{"formula": "HfLa2Y", "sg": "Pmmm, No. 47", "xc": "r²SCAN+SOC", "cell volume (Z = 1) [Å³]": 125.4}
{"formula": "ordered La2GaSi1.5Ge1.5", "sg": "C2, No. 5", "xc": "r²SCAN", "unit cell volume [Å³]": 551.0, "number of atoms in the cell": 24, "volume per atom [Å³]": 22.96}
{"formula": "Cd2SSe3Sn", "sg": "Cm, No. 8", "xc": "PET-MAD-S 1.6 (machine-learned potential)", "cell volume (14 atoms) [Å³]": 407.7}
{"formula": "GaIn3PSb3", "sg": "Pm, No. 6", "xc": "DFT-LDA", "cell volume V [Å³]": 239.5, "number of formula units Z": 1, "volume per atom [Å³]": 29.93}
{"formula": "hexagonal SZn", "xc": "PET-OMAD-S+D3(BJ) (machine-learned potential)", "conventional cell volume (4 atoms) [Å³]": 74.74, "volume per atom [Å³]": 18.69}
{"formula": "BiNa2Rb", "sg": "Fm-3m, No. 225", "xc": "BEEF-vdW", "unit cell volume (Z = 4) [Å³]": 548.3}
{"formula": "Sr2IrCrO6", "sg": "P4/mmm", "xc": "PBE+U", "unit cell volume [Å³]": 124.4, "number of atoms in the cell": 10}
{"formula": "InGaO3", "sg": "Cm", "xc": "PET-OMat-S+D3(BJ) (machine-learned potential)", "volume of the conventional unit cell [Å³]": 247.4, "number of atoms in the cell": 20, "volume per atom [Å³]": 12.37}
{"formula": "C2NbV", "sg": "P-6m2, No. 187", "xc": "HISS", "cell volume V (4 atoms) [Å³]": 46.29}
{"formula": "AlHS", "sg": "P1, No. 1", "xc": "DFT-LDA", "conventional cell volume (6 atoms) [Å³]": 105.5, "volume per atom [Å³]": 17.58}
{"formula": "rutile O2W", "xc": "r²SCAN", "unit-cell volume (Z = 2) [Å³]": 66.57, "volume per atom [Å³]": 11.10}
{"formula": "Au3Ca4Si", "sg": "Pmm2, No. 25", "xc": "r²SCAN", "unit cell volume (8 atoms) [Å³]": 199.8}
{"formula": "IrMn", "sg": "Pm-3m, No. 221", "xc": "MACE-MPA-0 (machine-learned potential)", "unit cell volume [Å³]": 28.16, "number of formula units Z": 1, "volume per atom [Å³]": 14.08}
{"formula": "AgAl", "sg": "Fd-3m, No. 227", "xc": "GGA-PBEsol", "unit cell volume (Z = 8) [Å³]": 267.1}
{"formula": "F8Li6Sr", "sg": "R-3, No. 148", "xc": "PET-MAD-S 1.6 (machine-learned potential)", "conventional cell volume (hexagonal axes, Z = 3) [Å³]": 472.1}
{"formula": "FeLuSi", "sg": "P4/nmm, No. 129", "xc": "r²SCAN+rVV10", "unit cell volume (6 atoms) [Å³]": 98.25}
{"formula": "ordered Ba0.5Ca0.5Cu2O2", "sg": "I-4m2, No. 119", "xc": "r²SCAN", "volume of the conventional unit cell (20 atoms) [Å³]": 299.6, "volume per atom [Å³]": 14.98}
{"formula": "LaAlSc2O6", "sg": "P4/mmm", "xc": "r²SCAN", "cell volume (Z = 1) [Å³]": 129.7}
{"formula": "Be2Ru", "sg": "Fd-3m, No. 227", "xc": "r²SCAN", "unit-cell volume [Å³]": 228.0, "number of atoms in the cell": 24}
{"formula": "DyCuGe", "sg": "P63mc", "xc": "MS2", "conventional cell volume (Z = 2) [Å³]": 108.5}
{"formula": "Cu2S2SeSn", "sg": "Cmc21, No. 36", "xc": "r²SCAN", "cell volume V (24 atoms) [Å³]": 505.0}
{"formula": "ordered AlP0.75As0.25", "sg": "R-3m, No. 166", "xc": "SevenNet-0 (machine-learned potential)", "volume of the conventional unit cell (hexagonal axes, 24 atoms) [Å³]": 400.7, "volume per atom [Å³]": 16.70}
{"formula": "ordered AlTe0.5Se0.5", "sg": "R3m, No. 160", "xc": "PBE+D3", "unit cell volume (hexagonal axes) [Å³]": 343.7, "number of atoms in the cell": 12}
{"formula": "ordered Sn0.5Ge0.5O2", "sg": "Cmmm, No. 65", "xc": "rigid-ion Morse (force field)", "conventional cell volume [Å³]": 127.6, "number of atoms in the cell": 12}